Calculations on ZrPdGa (Cm) with HSE06 yield a calculated bandgap of 0.00 eV. Calculations on MoPd2Au intermetallic (R3m) with r²SCAN yield a modulus of rigidity of 24.8 GPa, an elastic modulus of 71.3 GPa, a transverse contraction ratio of 0.44, a volumetric mass density of 13.4 g cm⁻³, a bulk modulus B of 190 GPa and an elastic anisotropy index Aᵁ of 10.